At the r²SCAN shifted to the HSE06 gap level, calcium cerium fluoride (Ca2CeF8) (C2/m) shows a direct absorption edge (α = 1 μm⁻¹) of 3.92 eV, a calculated absorption onset relative to the band gap of 0.04 eV, a direct absorption edge (α = 10 μm⁻¹) of 4.34 eV, a direct-transition absorption coefficient α(589 nm) of 0.00 per μm and an ideal solar cell efficiency for a 0.5 μm thick absorber with direct absorption only of 0.1 %.
According to r²SCAN shifted to the HSE06 gap, CaBi(BF4)F6 (P21/c) has a direct absorption edge (α = 1 μm⁻¹) of 5.43 eV, a calculated absorption onset relative to the band gap of 0.32 eV, a direct absorption edge (α = 10 μm⁻¹) of 5.73 eV, a direct-transition absorption coefficient α(589 nm) of 0.00 per μm and an ideal solar cell efficiency for a 0.5 μm thick absorber with direct absorption only of 0.0 %.
At the r²SCAN shifted to the HSE06 gap level, Zr3WN6 (Cmc21) shows a direct absorption edge (α = 1 μm⁻¹) of 2.95 eV, a calculated absorption onset relative to the band gap of 0.35 eV, a direct absorption edge (α = 10 μm⁻¹) of 3.19 eV, a direct-transition absorption coefficient α(589 nm) of 0.00 per μm and an ideal solar cell efficiency for a 0.5 μm thick absorber with direct absorption only of 4.5 %.
According to r²SCAN shifted to the HSE06 gap, Mg2SbO2(AsO4) (Cmcm) has a direct absorption edge (α = 1 μm⁻¹) of 5.03 eV, a calculated absorption onset relative to the band gap of 0.64 eV, a direct absorption edge (α = 10 μm⁻¹) of 5.63 eV, a direct-transition absorption coefficient α(589 nm) of 0.00 per μm and an ideal solar cell efficiency for a 0.5 μm thick absorber with direct absorption only of 0.0 %.
According to r²SCAN shifted to the HSE06 gap, K2GeF8 (C2/m) has a direct absorption edge (α = 1 μm⁻¹) of 5.85 eV, a calculated absorption onset relative to the band gap of 0.03 eV, a direct absorption edge (α = 10 μm⁻¹) of 5.88 eV, a direct-transition absorption coefficient α(589 nm) of 0.00 per μm and an ideal solar cell efficiency for a 0.5 μm thick absorber with direct absorption only of 0.0 %.
According to r²SCAN shifted to the HSE06 gap, potassium magnesium orthovanadate (KMgVO4) (R-3) has a direct absorption edge (α = 1 μm⁻¹) of 5.46 eV, a calculated absorption onset relative to the band gap of 0.02 eV, a direct absorption edge (α = 10 μm⁻¹) of 5.47 eV, a direct-transition absorption coefficient α(589 nm) of 0.00 per μm and an ideal solar cell efficiency for a 0.5 μm thick absorber with direct absorption only of 0.0 %.
At the r²SCAN+U shifted to the HSE06 gap level, CaCoSnO4 (Imma) shows a direct absorption edge (α = 1 μm⁻¹) of 4.23 eV, a calculated absorption onset relative to the band gap of 1.08 eV, a direct absorption edge (α = 10 μm⁻¹) of 5.14 eV, a direct-transition absorption coefficient α(589 nm) of 0.00 per μm and an ideal solar cell efficiency for a 0.5 μm thick absorber with direct absorption only of 0.3 %.
At the r²SCAN+rVV10 shifted to the HSE06 gap level, Pu2H2I3Br (P3m1) shows a direct absorption edge (α = 1 μm⁻¹) of 2.90 eV, a calculated absorption onset relative to the band gap of 0.14 eV, a direct absorption edge (α = 10 μm⁻¹) of 3.01 eV, a direct-transition absorption coefficient α(589 nm) of 0.00 per μm and an ideal solar cell efficiency for a 0.5 μm thick absorber with direct absorption only of 4.9 %.
According to r²SCAN shifted to the HSE06 gap, K3Lu(PO4)2 (P-3) has a direct absorption edge (α = 1 μm⁻¹) of 7.88 eV, a calculated absorption onset relative to the band gap of 1.00 eV, a direct absorption edge (α = 10 μm⁻¹) of 8.11 eV, a direct-transition absorption coefficient α(589 nm) of 0.00 per μm and an ideal solar cell efficiency for a 0.5 μm thick absorber with direct absorption only of 0.0 %.
According to r²SCAN+rVV10 shifted to the HSE06 gap, RbNa2InBr6 (R3) has a direct absorption edge (α = 1 μm⁻¹) of 4.02 eV, a calculated absorption onset relative to the band gap of 0.07 eV, a direct absorption edge (α = 10 μm⁻¹) of 4.26 eV, a direct-transition absorption coefficient α(589 nm) of 0.00 per μm and an ideal solar cell efficiency for a 0.5 μm thick absorber with direct absorption only of 0.0 %.
According to r²SCAN shifted to the HSE06 gap, Rb3Sc(BO3)2 (P-3m1) has a direct absorption edge (α = 1 μm⁻¹) of 5.37 eV, a calculated absorption onset relative to the band gap of 1.10 eV, a direct absorption edge (α = 10 μm⁻¹) of 6.13 eV, a direct-transition absorption coefficient α(589 nm) of 0.00 per μm and an ideal solar cell efficiency for a 0.5 μm thick absorber with direct absorption only of 0.0 %.
At the r²SCAN shifted to the HSE06 gap+SOC level, potassium thallium bromide (K4TlBr5) (Immm) shows a direct absorption edge (α = 1 μm⁻¹) of 3.97 eV, a calculated absorption onset relative to the band gap of 0.04 eV, a direct absorption edge (α = 10 μm⁻¹) of 4.02 eV, a direct-transition absorption coefficient α(589 nm) of 0.00 per μm and an ideal solar cell efficiency for a 0.5 μm thick absorber with direct absorption only of 0.0 %.